{"formula": "NiSc₃", "sg": "Pnma", "xc": "DFT (r2SCAN)", "cell volume V [Å³]": 328.2, "number of atoms in the cell": 16}
{"formula": "potassium pyrovanadate", "sg": "P1̄", "xc": "DFT (r2SCAN)", "volume of the unit cell (13 atoms) [Å³]": 226.5, "volume per atom [Å³]": 17.42}
{"formula": "Au₂AgPd₆Mg₃", "sg": "C2/m", "xc": "PET-OMAD-S (machine-learned potential)", "unit cell volume [Å³]": 371.0, "number of formula units Z": 2}
{"formula": "VSc₂AsO₈", "sg": "Amm2", "xc": "DFT (r2SCAN)", "unit cell volume [Å³]": 311.3, "number of atoms in the cell": 24}
{"formula": "rutile-type palladium(II) fluoride", "sg": "P4₂/mnm", "xc": "DFT (r2SCAN)", "conventional cell volume (Z = 2) [Å³]": 80.85}
{"formula": "Ru₂SrAs₂", "sg": "I4/mmm", "xc": "DFT (PBE)", "unit cell volume (Z = 2) [Å³]": 200.9, "volume per atom [Å³]": 20.09}
{"formula": "AuCuNiSe", "sg": "Cmcm", "xc": "r2SCAN+rVV10", "cell volume (16 atoms) [Å³]": 275.8}
{"formula": "Hg₂SeS", "sg": "P4̄m2", "xc": "DFT (PBEsol)", "volume of the unit cell [Å³]": 108.6, "number of formula units Z": 1}
{"formula": "LaAm4O(BO3)3", "sg": "Cm", "xc": "DFT (r2SCAN)", "volume of the unit cell (Z = 2) [Å³]": 523.4, "volume per atom [Å³]": 14.54}
{"formula": "tungsten dioxide", "sg": "P6₃/mmc", "xc": "r2SCAN+rVV10", "unit-cell volume (6 atoms) [Å³]": 67.62}
{"formula": "Mo₂Ti", "sg": "P2₁/m", "xc": "EAM (force field)", "cell volume (Z = 2) [Å³]": 97.54}
{"formula": "RhCo₅Hf₆", "sg": "C2/m", "xc": "DFT (r2SCAN)", "conventional cell volume [Å³]": 384.2, "number of atoms in the cell": 24}
{"formula": "Ta5Zn", "sg": "P-62m", "xc": "OFR2", "unit-cell volume (6 atoms) [Å³]": 105.0}
{"formula": "ZrSiN₂O", "sg": "Cc", "xc": "SevenNet-l3i5 (machine-learned potential)", "conventional cell volume (Z = 4) [Å³]": 315.0}
{"formula": "MgMnO3", "sg": "R-3", "xc": "r2SCAN+rVV10", "conventional cell volume (hexagonal axes, Z = 6) [Å³]": 285.9}
{"formula": "SrBa₃N₂FBr", "sg": "Pm", "xc": "DFT (r2SCAN)", "unit cell volume (Z = 2) [Å³]": 397.9, "volume per atom [Å³]": 24.87}
{"formula": "Te₂SeSO₈", "sg": "Cm", "xc": "DFT (r2SCAN)", "cell volume [Å³]": 365.5, "number of formula units Z": 2}
{"formula": "AlGaMgSe₃Te", "sg": "P1", "xc": "DFT (r2SCAN)", "volume of the unit cell [Å³]": 191.5, "number of formula units Z": 1}
{"formula": "L12 AuCu3", "sg": "Pm-3m", "xc": "rev-vdW-DF2", "volume of the unit cell (Z = 1) [Å³]": 52.91, "volume per atom [Å³]": 13.23}
{"formula": "MoSiC₂", "sg": "P3m1", "xc": "MS1", "conventional cell volume (8 atoms) [Å³]": 92.02, "volume per atom [Å³]": 11.50}
{"formula": "titanium(II) sulfide", "sg": "P6₃/mmc", "xc": "DFT-LDA", "volume of the conventional unit cell [Å³]": 55.71, "number of formula units Z": 2, "volume per atom [Å³]": 13.93}
{"formula": "AgCuCl₂", "sg": "P4/mmm", "xc": "DFT (PBEsol)", "cell volume V (Z = 1) [Å³]": 72.80}
{"formula": "TiInTlF₆", "sg": "Cm", "xc": "DFT (PBEsol)", "cell volume V (Z = 2) [Å³]": 291.3, "volume per atom [Å³]": 16.18}
{"formula": "yellow-phase cesium tin triiodide", "xc": "PET-OMat-S (machine-learned potential)", "volume of the unit cell [Å³]": 946.0, "number of atoms in the cell": 20}
{"formula": "Ir₄Ta₂ScYP₄", "sg": "Pm", "xc": "hybrid DFT (HSE06)", "unit cell volume [Å³]": 212.3, "number of formula units Z": 1}
{"formula": "aluminum diboride", "sg": "P6/mmm", "xc": "PET-OMAD-S (machine-learned potential)", "cell volume V (3 atoms) [Å³]": 25.37}
{"formula": "GaYO₃", "sg": "R3̄c", "xc": "WC", "unit-cell volume (hexagonal axes) [Å³]": 333.4, "number of formula units Z": 6}
{"formula": "GaFeSc", "sg": "C2/m", "xc": "DFT (r2SCAN)", "cell volume [Å³]": 199.7, "number of formula units Z": 4}
{"formula": "MnAsO₂F₂", "sg": "C2/c", "xc": "PBE+U", "unit-cell volume (24 atoms) [Å³]": 317.0}
{"formula": "SnTaS₂Se₂", "sg": "P6̄m2", "xc": "PBE+D3(BJ)", "volume of the unit cell (6 atoms) [Å³]": 129.3}
{"formula": "Au₂Mg₂Ca", "sg": "I4/mmm", "xc": "DFT (PBEsol)", "volume of the conventional unit cell [Å³]": 218.9, "number of atoms in the cell": 10}
{"formula": "Ca₂SrTeO₆", "sg": "Pc", "xc": "DFT (r2SCAN)", "unit cell volume [Å³]": 269.8, "number of formula units Z": 2}